According to HSE06 hybrid DFT, a substitutional Li impurity at the Mg site (Li_Mg) in MgScZnIn (space group F-43m, No. 216) (1 in 8) has a DOS near EF (about ±0.4 eV) of 0.285 states/eV per atom.